Simulation summary

LaAuAlGa5 intermetallic in #99 by r²SCAN-L (remark: doubtful: it includes the strain energy of another functional's geometry) -> energy of mixing from LaAuGa6 and LaAuAl6 in the P4/mmm structure 17.82 meV/atom